DFT results

Within HSE06, Ni₂Co₄PdPt (Pm) (remark: doubtful) is found to have a ΔH_mix relative to NiCo₂Pd (P3m1) and NiCo₂Pt (P3m1) of -51.85 meV/atom.